Calculated properties

With BEEF-vdW, we obtain for Fe4O5 in Cmcm a unit cell volume (Z = 4) of 364.7 Å³. With r2SCAN+U, we obtain for RbVF3 in Pm-3m a conventional cell volume (5 atoms) of 73.45 Å³ and a volume per atom of 14.69 Å³. Calculations on Ag₂CO₃ in P3 with PBE+D3 yield a volume of the unit cell (18 atoms) of 235.3 Å³. With DFT (PBE), we obtain for Al₄As₃Sb in Pmm2 a conventional cell volume of 200.7 Å³ and a number of formula units Z of 1.